Simulation summary

## CaTh2Sc [R-3m]
DFT-r2SCAN results
total spin moment: 0.00 μB/formula unit

## Pd2Hg3 [#139]
r²SCAN+rVV10 results
total spin moment: 0.00 μB/formula unit